Computed values

compound	space group	method	result
Cu4Pr3Sn4	Immm	r²SCAN	unscreened Drude plasma frequency ħω_p 2.94 eV; unscreened plasma energy (minimum over polarisation directions) 2.42 eV; energy of the lowest-lying plasmon 13.63 eV; solar energy absorption of an opaque layer 50 %; daylight transmittance of a 10 nm film 24 %; width of the energy range where the principal components of Re ε differ in sign 0.00 eV
SrRh4Si4	P42/nmc	r²SCAN	unscreened Drude plasma frequency ħω_p 3.54 eV; unscreened plasma energy (minimum over polarisation directions) 3.30 eV; energy of the lowest-lying plasmon 17.72 eV; solar energy absorption of an opaque layer 44 %; daylight transmittance of a 10 nm film 30 %; width of the energy range where the principal components of Re ε differ in sign 0.00 eV
La2Pd3ZnSi4	P-4m2	r²SCAN	unscreened Drude plasma frequency ħω_p 4.64 eV; unscreened plasma energy (minimum over polarisation directions) 2.90 eV; energy of the lowest-lying plasmon 14.92 eV; solar energy absorption of an opaque layer 44 %; daylight transmittance of a 10 nm film 30 %; width of the energy range where the principal components of Re ε differ in sign 0.00 eV
AgGaIn	F-43m	r²SCAN	unscreened Drude plasma frequency ħω_p 8.21 eV; energy of the lowest-lying plasmon 10.85 eV; Q_LSP (−ε′/ε″) at 633 nm 1.2; solar energy absorption of an opaque layer 19 %; daylight transmittance of a 10 nm film 14 %; interband ε_2 averaged over 800–2500 nm 25
GaMg2	Pnma	r²SCAN	unscreened Drude plasma frequency ħω_p 5.64 eV; unscreened plasma energy (minimum over polarisation directions) 3.76 eV; energy of the lowest-lying plasmon 12.60 eV; Q_LSP (−ε′/ε″) at 633 nm 0.54; solar energy absorption of an opaque layer 26 %; daylight transmittance of a 10 nm film 9 %
B4FeRh4Y2	Fmmm	r²SCAN	unscreened Drude plasma frequency ħω_p 2.88 eV; energy of the lowest-lying plasmon 15.02 eV; solar energy absorption of an opaque layer 45 %; daylight transmittance of a 10 nm film 21 %; width of the energy range where the principal components of Re ε differ in sign 0.00 eV; interband ε_2 averaged over 800–2500 nm 29
Al3Zn	R-3m	r²SCAN	unscreened Drude plasma frequency ħω_p 10.74 eV; unscreened plasma energy (minimum over polarisation directions) 10.60 eV; energy of the lowest-lying plasmon 15.53 eV; Q_LSP (−ε′/ε″) at 633 nm 1.4; solar energy absorption of an opaque layer 11 %; daylight transmittance of a 10 nm film 8 %
C2CoHo	Amm2	r²SCAN	unscreened Drude plasma frequency ħω_p 2.29 eV; unscreened plasma energy (minimum over polarisation directions) 2.06 eV; energy of the lowest-lying plasmon 17.76 eV; solar energy absorption of an opaque layer 56 %; daylight transmittance of a 10 nm film 39 %; width of the energy range where the principal components of Re ε differ in sign 0.39 eV